Simulation summary

[Eliashberg theory (on r2SCAN's linear response, with PBEsol's spin-orbit correction)] orthorhombic Y2PtSe (space group Cmcm, no. 63): product λ⟨ω²⟩ of EPC constant and mean square phonon frequency in r2SCAN, with any SOC correction = 72 meV², Allen-Dynes logarithmic average frequency ωln (r2SCAN, any SOC correction included) = 10.4 meV